tetragonal Au5CuMg4 (space group #123); AM05 (remark: doubtful: it includes the strain energy of another functional's geometry); enthalpy of formation -0.5 eV/atom
monoclinic MnSbSe (space group #14), 121Sb Mössbauer effect; r²SCAN; δ_IS (Sb, rel. to InSb) -2.03 mm/s; Sb Mössbauer quadrupole coupling constant e²qQ -20.31 mm/s; EFG tensor eigenvalue V_zz for Sb 46.3 ×10²¹ V/m²; η_Q(Sb) 0.22
triclinic IS4V (space group #2); r2SCAN+rVV10; enthalpy of formation -0.5 eV/atom
BeS(110)/CaMg2Bi2(10-11) stack; r2SCAN+rVV10 with HSE06 band edges; valence-band offset (film minus the substrate) -3.74 eV
monoclinic Ba5C2F2 (space group #8); r²SCAN; enthalpy of formation -1.4 eV/atom
hexagonal AuSb2Sc6 (space group #189); r²SCAN; elastic constant C11 140 GPa; elastic constant C12 52.8 GPa; elastic constant C13 56.5 GPa; elastic constant C33 103 GPa; elastic constant C44 49.5 GPa
Sr6HfO8 (space group Fm-3m); GGA-PBEsol; min. optical phonon freq. at Γ (imag. as negative) 67.95 cm^-1; mean high-frequency relative permittivity 3.661; n_∞ (orientational average) 1.913; birefringence (n_e − n_o) 0.000
cubic AsFeMn (space group #216); GGA-PBEsol; near-Fermi-level density of states (DOS, window half-width ≈ 0.4 eV) 0.714 states/eV per atom; spin polarization ratio near the Fermi energy 94.64 %; highest spin moment of any atom 2.377 μ_B [measured: AsFeMn (tetragonal, P4/nmm): ordered moment 3.6 μB (for Mn, 290 K)]
Sr(OH)F (space group Pmn21); r2SCAN shifted to the HSE06 gap; direct absorption onset at α = 1 μm⁻¹ 6.50 eV; calculated absorption onset relative to the band gap 0.05 eV; direct absorption onset at α = 10 μm⁻¹ 8.31 eV; α_dir(589 nm) 0.00 per μm; ideal PCE at 0.5 μm absorber thickness (direct transitions only) 0.0 %
Pu2BrCl3 (space group C2/m); HSE; calculated electronic band gap 0.7 eV
monoclinic Mn2Na3Se4 (space group #15); r2SCAN+rVV10; d_NN(Mn–Se) 2.44 angstrom; d_NN(Na–Se) 2.90 angstrom
tellurantimony (Sb2Te3); HSE06 + spin-orbit coupling; intrinsic σ/τ along the a axis at 600 K 1.4 ×10¹⁸ per Ω m s; intrinsic σ/τ along the a axis at 900 K 4.1 ×10¹⁸ per Ω m s; undoped electrical conductivity over relaxation time along the c axis at 600 K 0.27 ×10¹⁸ per Ω m s; undoped electrical conductivity over relaxation time along the c axis at 900 K 1.1 ×10¹⁸ per Ω m s